First-principles data

formula	space group	system	functional	remark	result
Mo$_2$ZnCuO$_8$	P1, No. 1	-	DFT (r2SCAN)	-	effective density of valence states at 300 K 6e+20 per cm³; distance to the next valence band of its spin 0.04 eV; distance to the valence top of the other spin 0.56 eV
Pb$_3$Pd/a-HfO$_2$ interface	-	-	r2SCAN with HSE06 band edges	a learned potential made the glass; doubtful	hole barrier 3.637 eV
Ni$_3$VSe$_4$	Ima2, No. 46	-	DFT (r2SCAN)	doubtful	density 5.846 g/cm³; mean distance to the nearest neighbour 2.334 Å; lattice constant a 7.544 Å; lattice constant b 7.691 Å; lattice constant c 10.63 Å
CaMg3Zn8	R3m	-	DFT (r2SCAN)	-	colour CIELAB (L*) 90; colour CIELAB (a*) 0.00; colour CIELAB (b*) -3; colour CIELAB (C*) 3
Pt$_5$RhMo$_2$	Amm2, No. 38	-	DFT (r2SCAN)	-	energy of formation -0.25 eV per atom
K5Au(CN)4	R3m	-	HSE06 with spin-orbit coupling	-	share of Rashba's pattern in the conduction edge's spins in HSE06 0.00 %
crystalline W$_3$Al/a-ZrO$_2$ interface, with 2 O/nm² at the interface	-	-	DFT (r2SCAN)	a learned potential made the glass	work function of the parted electrode 4.926 eV; unrelaxed work of separation 3.695 J/m²
W$_2$BaTeO$_9$	P2$_1$, No. 4	T = 300 K	DFT (r2SCAN)	-	lattice thermal conductivity within one 100 nm grain (a) 1.1 W/(m K); lattice thermal conductivity within one 100 nm grain (b) 1.2 W/(m K); lattice thermal conductivity within one 100 nm grain (c) 0.82 W/(m K)